{"formula": "Fm-3m SrO(100) on Pmc21 AlInN2(010) [wurtzite (10-10)]", "xc": "r2SCAN+rVV10 with HSE06 band edges", "valence offset (film less substrate) [eV]": -1.11, "conduction offset (film less substrate) [eV]": 1.15}
{"formula": "LaOS(201) (Cmce) grown on AgScO₂(0001) (R3̄m)", "xc": "r2SCAN+rVV10 with HSE06 band edges", "valence offset (film less substrate) [eV]": 0.61, "conduction offset (film less substrate) [eV]": -0.40}